Simulation summary

crystal	space group	functional	result
β-Ba(OH)2	-	r2SCAN meta-GGA	mean Bader charge (Ba) 1.62 e; mean Bader charge (O) -1.36 e; mean Bader charge (H) 0.55 e
Sc4MgCo3	P4/mmm	r2SCAN meta-GGA	mean Bader charge (Sc) 1.35 e; mean Bader charge (Mg) -0.03 e; mean Bader charge (Co) -1.79 e
Ba4AgTe3	Pmmm	r²SCAN+rVV10	mean Bader charge (Ag) -1.08 e; mean Bader charge (Ba) 1.35 e; mean Bader charge (Te) -1.44 e
CsNd2CuSe4	Cmcm	r²SCAN+rVV10	mean Bader charge (Cs) 0.77 e; mean Bader charge (Nd) 1.87 e; mean Bader charge (Cu) 0.35 e; mean Bader charge (Se) -1.22 e
K2ThBr6	P21/c	r²SCAN+rVV10	mean Bader charge (K) 0.86 e; mean Bader charge (Th) 2.44 e; mean Bader charge (Br) -0.69 e
SrCa2Mg2Ga2	R-3m	r2SCAN meta-GGA	mean Bader charge (Sr) 1.32 e; mean Bader charge (Ca) 1.24 e; mean Bader charge (Mg) 1.11 e; mean Bader charge (Ga) -3.00 e
Ta5GaGe2	I4/mcm	r2SCAN meta-GGA	mean Bader charge (Ta) 0.69 e; mean Bader charge (Ga) -1.02 e; mean Bader charge (Ge) -1.22 e
Mg4Pd3As	R-3m	r2SCAN meta-GGA	mean Bader charge (Mg) 1.60 e; mean Bader charge (Pd) -1.56 e; mean Bader charge (As) -1.70 e
LaYPt2Ga2	P-3m1	r2SCAN meta-GGA	mean Bader charge (La) 1.62 e; mean Bader charge (Y) 1.75 e; mean Bader charge (Pt) -1.68 e; mean Bader charge (Ga) -0.01 e
Ru2CuAl3	Cmmm	r2SCAN meta-GGA	mean Bader charge (Ru) -2.55 e; mean Bader charge (Cu) -0.85 e; mean Bader charge (Al) 1.98 e
Sc3Pd4Al2	P-3m1	r2SCAN meta-GGA	mean Bader charge (Sc) 1.52 e; mean Bader charge (Pd) -1.57 e; mean Bader charge (Al) 0.86 e
C8H24InPSi2	P-1	r²SCAN+rVV10	mean Bader charge (In) 1.15 e; mean Bader charge (Si) 2.79 e; mean Bader charge (C) -0.70 e; mean Bader charge (P) -1.60 e; mean Bader charge (H) 0.02 e